DFT results

Compound	Space group	Case	Method	Remark	Lowest zone-center optical phonon frequency (negative if imaginary) [cm⁻¹]
Co2CaO6	No. 162	+0.75% [11-20] uniaxial strain	DFT (r2SCAN)	doubtful: the cells may differ in a second way, such as a distortion that only some of them made, so their differences needn't come from the stated change	-323.1